Task: estimate the HSE06 + spin-orbit coupling result for In0.25Al0.75N/Al0.625Ga0.375N on GaN(10−10).
Answer: computed E<sub>g</sub>(Al<sub>0.625</sub>Ga<sub>0.375</sub>N) 4.29 eV